Formula & Space group & Theory & Result \\
\hline
PdCu4Ag & Cmmm & DFT-r2SCAN & mean Bader basin volume (Pd) 16.1 Å³; mean Bader basin volume (Cu) 11.7 Å³; mean Bader basin volume (Ag) 15.2 Å³ \\
Zn$_2$MnAl$_3$S$_8$ & #166 & DFT-r2SCAN & mean Bader basin volume (Zn) 13.3 Å³; mean Bader basin volume (Mn) 10.0 Å³; mean Bader basin volume (Al) 4.6 Å³; mean Bader basin volume (S) 25.3 Å³ \\
Tc$_8$N & #164 & DFT-r2SCAN & mean Bader basin volume (Tc) 14.1 Å³; mean Bader basin volume (N) 7.5 Å³ \\
YCu$_2$Ge$_2$ & #129 & DFT-r2SCAN & mean Bader basin volume (Y) 15.7 Å³; mean Bader basin volume (Cu) 14.7 Å³; mean Bader basin volume (Ge) 19.4 Å³ \\
alpha-gadolinium(III) sulfide & - & DFT-r2SCAN & mean Bader basin volume (Gd) 16.4 Å³; mean Bader basin volume (S) 26.2 Å³ \\
Mg$_2$Rh$_3$Sn$_2$ & #166 & DFT-r2SCAN & mean Bader basin volume (Mg) 6.5 Å³; mean Bader basin volume (Rh) 23.7 Å³; mean Bader basin volume (Sn) 19.6 Å³ \\
BaInGa$_2$Sn & #44 & DFT-r2SCAN & mean Bader basin volume (Ba) 28.5 Å³; mean Bader basin volume (In) 26.6 Å³; mean Bader basin volume (Ga) 23.8 Å³; mean Bader basin volume (Sn) 32.2 Å³ \\
Sr$_2$ZnAsP & #36 & r2SCAN+rVV10 & mean Bader basin volume (Sr) 19.8 Å³; mean Bader basin volume (Zn) 16.7 Å³; mean Bader basin volume (As) 39.2 Å³; mean Bader basin volume (P) 33.6 Å³ \\
La$_2$NF & #166 & DFT-r2SCAN & mean Bader basin volume (La) 22.6 Å³; mean Bader basin volume (N) 14.7 Å³; mean Bader basin volume (F) 13.3 Å³ \\
Na$_3$Bi$_3$PaSe$_8$ & #166 & r2SCAN+rVV10 & mean Bader basin volume (Na) 9.8 Å³; mean Bader basin volume (Bi) 23.4 Å³; mean Bader basin volume (Pa) 21.4 Å³; mean Bader basin volume (Se) 37.3 Å³ \\
Li$_2$Ca$_3$MgSi$_2$N$_6$ & #12 & DFT-r2SCAN & mean Bader basin volume (Li) 3.0 Å³; mean Bader basin volume (Ca) 12.2 Å³; mean Bader basin volume (Mg) 5.5 Å³; mean Bader basin volume (Si) 3.4 Å³; mean Bader basin volume (N) 18.7 Å³ \\
Sn$_5$GeTe$_7$ & #12 & r2SCAN+rVV10 & mean Bader basin volume (Sn) 24.6 Å³; mean Bader basin volume (Ge) 23.6 Å³; mean Bader basin volume (Te) 37.6 Å³ \\
Ti$_8$Si & #139 & DFT-r2SCAN & mean Bader basin volume (Ti) 15.5 Å³; mean Bader basin volume (Si) 23.7 Å³ \\
W$_2$Al$_3$Ge & #1 & DFT-r2SCAN & mean Bader basin volume (W) 25.2 Å³; mean Bader basin volume (Al) 7.4 Å³; mean Bader basin volume (Ge) 17.5 Å³ \\
Tl2HfTe3O12 & R-3m & DFT-r2SCAN & mean Bader basin volume (Tl) 32.3 Å³; mean Bader basin volume (Hf) 9.8 Å³; mean Bader basin volume (Te) 8.3 Å³; mean Bader basin volume (O) 14.3 Å³ \\
Ca$_2$FeIr$_4$Si$_3$ & #115 & DFT-r2SCAN & mean Bader basin volume (Ca) 12.4 Å³; mean Bader basin volume (Fe) 11.8 Å³; mean Bader basin volume (Ir) 24.4 Å³; mean Bader basin volume (Si) 11.2 Å³ \\
Fr$_2$TiS$_3$ & #63 & r2SCAN+rVV10 & mean Bader basin volume (Fr) 41.4 Å³; mean Bader basin volume (Ti) 9.6 Å³; mean Bader basin volume (S) 33.0 Å³ \\
YAu$_7$Ga$_5$ & #44 & DFT-r2SCAN & mean Bader basin volume (Y) 15.1 Å³; mean Bader basin volume (Au) 21.8 Å³; mean Bader basin volume (Ga) 12.9 Å³ \\
MgNi$_2$IrO$_6$ & #146 & r2SCAN+U & mean Bader basin volume (Mg) 4.6 Å³; mean Bader basin volume (Ni) 8.6 Å³; mean Bader basin volume (Ir) 10.7 Å³; mean Bader basin volume (O) 11.6 Å³ \\
Fe$_2$RhPd$_5$ & #55 & DFT-r2SCAN & mean Bader basin volume (Fe) 10.7 Å³; mean Bader basin volume (Rh) 15.5 Å³; mean Bader basin volume (Pd) 15.5 Å³ \\
lithium zinc orthogermanate (Li$_2$ZnGeO$_4$) & #7 & DFT-r2SCAN & mean Bader basin volume (Li) 3.0 Å³; mean Bader basin volume (Zn) 10.6 Å³; mean Bader basin volume (Ge) 7.8 Å³; mean Bader basin volume (O) 15.4 Å³ \\
La$_4$MgIr & #216 & DFT-r2SCAN & mean Bader basin volume (La) 30.4 Å³; mean Bader basin volume (Mg) 31.0 Å³; mean Bader basin volume (Ir) 32.7 Å³ \\
Ca6Si5N2 & Pmmn & DFT-r2SCAN & mean Bader basin volume (Ca) 14.4 Å³; mean Bader basin volume (Si) 29.4 Å³; mean Bader basin volume (N) 20.0 Å³ \\
Ba$_3$Pd$_2$Au$_4$ & #12 & DFT-r2SCAN & mean Bader basin volume (Ba) 26.3 Å³; mean Bader basin volume (Pd) 26.2 Å³; mean Bader basin volume (Au) 29.3 Å³ \\